First-principles data

Q: What does DFT-r2SCAN give for TaPt [Pm-3m]?
A: The unit-cell volume is 33.70 Å³ and the number of atoms in the cell is 2.

Task: estimate the r2SCAN+rVV10 result for Ba2ZrSe4 [P42/ncm].
Answer: unit-cell volume (28 atoms) 878.1 Å³

Q: What does DFT (LDA) give for InGaAl₂P₄ [Pmm2, no. 25]?
A: The unit-cell volume is 168.2 Å³ and the number of formula units Z is 1.

Q: What does DFT-PBEsol give for AlInGa2As4 [Pm]?
A: The unit-cell volume is 192.6 Å³ and the number of formula units Z is 1.

Q: What does DFT-r2SCAN give for Y₃C [R3̄m, no. 166]?
A: The unit-cell volume (hexagonal axes) is 309.3 Å³ and the number of formula units Z is 3.

Task: estimate the DFT-r2SCAN result for Sc₂Cm₄O₉ [C2/m, no. 12].
Answer: unit-cell volume 419.1 Å³ and number of atoms in the cell 30

Task: estimate the DFT-HSE06 result for Ag₂GeCdCl₆ [R3, no. 146].
Answer: unit-cell volume (hexagonal axes) 742.7 Å³, number of atoms in the cell 30 and volume per atom 24.76 Å³

Q: What does r2SCAN+rVV10 give for Nb₃Co₂Cu [P3̄m1, no. 164]?
A: The unit-cell volume is 84.44 Å³ and the number of formula units Z is 1.